Computed values

| compound | symmetry | system | experiment | method | remark | result |
|---|---|---|---|---|---|---|
| Cs3Sr2UO6 | C2/m | - | - | r2SCAN+U shifted to the HSE06 gap | - | direct-transition absorption onset at α = 1 × 10⁴ cm⁻¹ 3.93 eV; calculated onset–gap separation (E_onset − E_gap) 0.99 eV; direct-transition absorption onset at α = 10 × 10⁴ cm⁻¹ 5.46 eV; 589 nm absorption coefficient due to k-conserving transitions 0.00 per μm; theoretical maximum power conversion efficiency of a 0.5 μm thick solar cell from direct absorption 1.2 % |
| NiP4 | C2/m, #12 | - | - | r2SCAN | - | ħω_p 5.16 eV; RMS Fermi velocity 5.53 ×10⁵ m/s; ρλ 10.9 ×10⁻¹⁶ Ω m²; min. plasma freq. 4.08 eV; Drude plasma energy (maximum over directions) 5.66 eV; ρλ product along the best axis 9.32 ×10⁻¹⁶ Ω m² |
| YAlC | Cmcm, #63 | (110) face, film thickness 16.2 Å | - | rMS-RPBEl | doubtful: it includes the strain energy of another functional's geometry | γ_surf 2.03 J/m2 |
| RuPd3Ge4 | Pm, #6 | - | - | r2SCAN | - | E_form -0.40 eV atom⁻¹ |
| Ni5Ge3 | Cmmm | - | - | r2SCAN | - | elastic constant C44 45.7 GPa; elastic constant C55 59.0 GPa; elastic constant C66 62.0 GPa |
| PdSiSeS2 | C2/m, #12 | - | - | r2SCAN+rVV10 | - | rms vibrational amplitude of palladium along a single axis at T = 298 K 0.106 angstrom; rms vibrational amplitude of silicon along a single axis at T = 298 K 0.108 angstrom; rms vibrational amplitude of selenium along a single axis at T = 298 K 0.109 angstrom; rms vibrational amplitude of sulfur along a single axis at T = 298 K 0.115 angstrom |
| TiTa2Nb2Ni14Te | I-4m2, #119 | (001) face, treated as non-magnetic | - | r2SCAN | - | E_vac − EF 4.55 eV |
| Mn3FeSi4 | R3 | neutral Fe vacancy, 32-atom cell | - | LDA | - | density of states within about 0.4 eV of the Fermi energy 0.956 states/eV per atom; degree of spin polarisation around EF -10.18 %; total spin moment per cell 9.976 Bohr magnetons; highest spin moment of any atom 0.978 Bohr magnetons |
| ScFeIr | Imma | - | - | r2SCAN | - | relative change in magnetic moment per unit volumetric strain, (dM/M)/(dV/V) 0.94; incompressibility K 171 GPa |
| YPdGa2 | Cmcm, #63 | (001) face, Ga termination above YPd | - | r2SCAN | - | E_vac − EF 4.00 eV |
| K3Mo10O30 | C2/m | - | - | B3LYP | - | E_form -2.15 eV atom⁻¹ |
| film of P4/mmm PdHg(101) on Pnna GeAsSe(001) | - | - | - | r2SCAN+rVV10 with HSE06 band edges | this method failed a lab check: a barrier's change between two metals on one substrate | barrier height ΦBn 0.66 eV; barrier height ΦBp 1.62 eV |
| Ba6PN2 | P-1, #2 | - | - | HSE12s | - | density of states within about 0.4 eV of the Fermi energy 0.445 states/eV per atom |
| FeRhPd2 | P4/mmm | - | - | WC | doubtful: it includes the strain energy of another functional's geometry | E_form -0.03 eV atom⁻¹ |
| LiBiO3 | R-3, #148 | - | LiBiO3 (Pccn): optical gap = 1.7 eV (diffuse reflectance) | HSE06 | - | calculated smallest valence-to-conduction band separation at the same k-point 2.88 eV |
| SrRhC2 | Amm2, #38 | - | - | r2SCAN | - | density ρ 5.73 g/cc |